formula	space group	method	result
Ga$_{2}$GeO$_{4}$	Ama2	r²SCAN	powder SHG coefficient 2.53 pm/V; largest second-harmonic generation d coefficient for all-parallel polarisations 4.73 pm/V; Miller coefficient 0.152 pm/V
AgCuAl$_{2}$Te$_{4}$	I$\bar{4}$2m	r²SCAN	powder SHG coefficient 33.4 pm/V; largest second-harmonic generation d coefficient for all-parallel polarisations 45.7 pm/V; Miller coefficient 0.091 pm/V
α-HgS	-	r²SCAN	powder SHG coefficient 15.1 pm/V; largest second-harmonic generation d coefficient for all-parallel polarisations 21.8 pm/V; Miller coefficient 0.051 pm/V
CaMg$_{2}$CrN$_{4}$	Pmn2$_{1}$	r²SCAN	powder SHG coefficient 6.80 pm/V; largest second-harmonic generation d coefficient for all-parallel polarisations 12.5 pm/V; Miller coefficient 0.078 pm/V
ZnTe	P6$_{4}$22	r²SCAN+rVV10	powder SHG coefficient 0.00 pm/V; largest second-harmonic generation d coefficient for all-parallel polarisations 0.00 pm/V
wurtzite BP	P63mc	r²SCAN	powder SHG coefficient 4.31 pm/V; largest second-harmonic generation d coefficient for all-parallel polarisations 5.11 pm/V; Miller coefficient 0.010 pm/V
Zn$_{2}$GeSiN$_{4}$	P2$_{1}$	r²SCAN	powder SHG coefficient 2.23 pm/V; largest second-harmonic generation d coefficient for all-parallel polarisations 3.80 pm/V; Miller coefficient 0.032 pm/V
C6H4Cu2N2S2	Ama2	r²SCAN	powder SHG coefficient 9.42 pm/V; largest second-harmonic generation d coefficient for all-parallel polarisations 16.2 pm/V; Miller coefficient 0.236 pm/V
KSr(BH4)3	Pna21	r²SCAN	powder SHG coefficient 0.05 pm/V; largest second-harmonic generation d coefficient for all-parallel polarisations 0.08 pm/V; Miller coefficient 0.014 pm/V
La$_{3}$BiO$_{4}$Se$_{3}$	Amm2	r²SCAN	powder SHG coefficient 35.2 pm/V; largest second-harmonic generation d coefficient for all-parallel polarisations 59.3 pm/V; Miller coefficient 0.113 pm/V
BaCuPS4	I-4	r²SCAN	powder SHG coefficient 34.0 pm/V; largest second-harmonic generation d coefficient for all-parallel polarisations 46.5 pm/V; Miller coefficient 0.438 pm/V
Ba$_{5}$Ga$_{6}$O$_{14}$	Cmc2$_{1}$	r²SCAN	powder SHG coefficient 0.15 pm/V; largest second-harmonic generation d coefficient for all-parallel polarisations 0.25 pm/V; Miller coefficient 0.011 pm/V
BaSrZn2O2Se2	P3m1	r²SCAN	powder SHG coefficient 2.63 pm/V; largest second-harmonic generation d coefficient for all-parallel polarisations 5.42 pm/V; Miller coefficient 0.045 pm/V
chalcopyrite BeSnP$_{2}$	-	r²SCAN	powder SHG coefficient 25.2 pm/V; largest second-harmonic generation d coefficient for all-parallel polarisations 34.4 pm/V; Miller coefficient 0.037 pm/V
BaSn2O3	C2	r²SCAN	powder SHG coefficient 4.59 pm/V; largest second-harmonic generation d coefficient for all-parallel polarisations 7.70 pm/V; Miller coefficient 0.073 pm/V
InTe	R3m	r²SCAN	powder SHG coefficient 45.2 pm/V; largest second-harmonic generation d coefficient for all-parallel polarisations 65.6 pm/V; Miller coefficient 0.105 pm/V
Tm(HCO$_{2}$)$_{3}$	R3m	r²SCAN	powder SHG coefficient 1.37 pm/V; largest second-harmonic generation d coefficient for all-parallel polarisations 1.95 pm/V; Miller coefficient 0.177 pm/V
BaZn$_{3}$(CO$_{3}$)$_{4}$	R32	r²SCAN	powder SHG coefficient 1.07 pm/V; largest second-harmonic generation d coefficient for all-parallel polarisations 1.54 pm/V; Miller coefficient 0.122 pm/V
Li$_{2}$Ga$_{2}$GeS$_{6}$	Fdd2	r²SCAN	powder SHG coefficient 6.12 pm/V; largest second-harmonic generation d coefficient for all-parallel polarisations 10.4 pm/V; Miller coefficient 0.126 pm/V
TlClO$_{3}$	R3m	r²SCAN	powder SHG coefficient 2.22 pm/V; largest second-harmonic generation d coefficient for all-parallel polarisations 3.16 pm/V; Miller coefficient 0.202 pm/V
Bi3AlS6	Cmc21	r²SCAN	powder SHG coefficient 25.0 pm/V; largest second-harmonic generation d coefficient for all-parallel polarisations 33.9 pm/V; Miller coefficient 0.028 pm/V
Cd4Al6O12S	I-43m	r²SCAN	powder SHG coefficient 0.68 pm/V; largest second-harmonic generation d coefficient for all-parallel polarisations 0.93 pm/V; optical refractive index 1.753; Miller coefficient 0.077 pm/V
LuBiO$_{3}$	R3c	r²SCAN	powder SHG coefficient 9.44 pm/V; largest second-harmonic generation d coefficient for all-parallel polarisations 12.9 pm/V; Miller coefficient 0.148 pm/V
melilite-type Ba$_{2}$MgSi$_{2}$O$_{7}$	-	r²SCAN	powder SHG coefficient 0.13 pm/V; largest second-harmonic generation d coefficient for all-parallel polarisations 0.18 pm/V; Miller coefficient 0.022 pm/V